First-principles data

## LiNi2P3O10 in P21/m
r²SCAN+U results
average on-site harmonic force constant for lithium: 48 N/m
average on-site harmonic force constant for nickel: 185 N/m
average on-site harmonic force constant for phosphorus: 1018 N/m
average on-site harmonic force constant for oxygen: 378 N/m

## monoclinic CdSeO4·H2O in #14
r2SCAN results
average on-site harmonic force constant for cadmium: 131 N/m
average on-site harmonic force constant for hydrogen: 247 N/m
average on-site harmonic force constant for selenium: 935 N/m
average on-site harmonic force constant for oxygen: 317 N/m

## orthorhombic BaSc2S4 in #62
r2SCAN results
average on-site harmonic force constant for barium: 87 N/m
average on-site harmonic force constant for scandium: 123 N/m
average on-site harmonic force constant for sulfur: 105 N/m

## tetragonal Zn2GeSiN4 in #82
r2SCAN results
average on-site harmonic force constant for zinc: 167 N/m
average on-site harmonic force constant for germanium: 457 N/m
average on-site harmonic force constant for silicon: 537 N/m
average on-site harmonic force constant for nitrogen: 347 N/m

## rhombohedral KZn2(BO3)Br2 in #155
r2SCAN results
average on-site harmonic force constant for potassium: 27 N/m
average on-site harmonic force constant for zinc: 178 N/m
average on-site harmonic force constant for boron: 632 N/m
average on-site harmonic force constant for oxygen: 354 N/m
average on-site harmonic force constant for bromine: 52 N/m

## orthorhombic SrV2O6 in #62
r2SCAN results
average on-site harmonic force constant for strontium: 103 N/m
average on-site harmonic force constant for vanadium: 647 N/m
average on-site harmonic force constant for oxygen: 249 N/m

## monoclinic SrAl4O7 in #15
r2SCAN results
average on-site harmonic force constant for strontium: 117 N/m
average on-site harmonic force constant for aluminum: 461 N/m
average on-site harmonic force constant for oxygen: 294 N/m

## 2H-CuGaO2
r2SCAN results
average on-site harmonic force constant for copper: 168 N/m
average on-site harmonic force constant for gallium: 283 N/m
average on-site harmonic force constant for oxygen: 253 N/m

## monoclinic CoMnSc2O6 in #14
r²SCAN+U results
average on-site harmonic force constant for cobalt: 211 N/m
average on-site harmonic force constant for manganese: 477 N/m
average on-site harmonic force constant for scandium: 211 N/m
average on-site harmonic force constant for oxygen: 206 N/m

## trigonal MgZnTe2 in #156
r²SCAN+rVV10 results
average on-site harmonic force constant for magnesium: 89 N/m
average on-site harmonic force constant for zinc: 74 N/m
average on-site harmonic force constant for tellurium: 107 N/m

## monoclinic CaBiCuS3 in #11
r2SCAN results
average on-site harmonic force constant for calcium: 55 N/m
average on-site harmonic force constant for bismuth: 97 N/m
average on-site harmonic force constant for copper: 47 N/m
average on-site harmonic force constant for sulfur: 84 N/m

## orthorhombic SrGd2O4 in #62
r2SCAN results
average on-site harmonic force constant for strontium: 107 N/m
average on-site harmonic force constant for gadolinium: 230 N/m
average on-site harmonic force constant for oxygen: 130 N/m

## orthorhombic AgMnPdO4 in #74
r²SCAN+U results
average on-site harmonic force constant for silver: 85 N/m
average on-site harmonic force constant for manganese: 268 N/m
average on-site harmonic force constant for palladium: 528 N/m
average on-site harmonic force constant for oxygen: 197 N/m

## orthorhombic FeZr6Cl14 in #64
r²SCAN+rVV10 results
average on-site harmonic force constant for iron: 380 N/m
average on-site harmonic force constant for zirconium: 226 N/m
average on-site harmonic force constant for chlorine: 83 N/m

## tetragonal BeSnN2 in #122
r2SCAN results
average on-site harmonic force constant for beryllium: 174 N/m
average on-site harmonic force constant for tin: 387 N/m
average on-site harmonic force constant for nitrogen: 275 N/m

## monoclinic Sr6MgRu2O12 in #12
r2SCAN results
average on-site harmonic force constant for strontium: 110 N/m
average on-site harmonic force constant for magnesium: 195 N/m
average on-site harmonic force constant for ruthenium: 608 N/m
average on-site harmonic force constant for oxygen: 174 N/m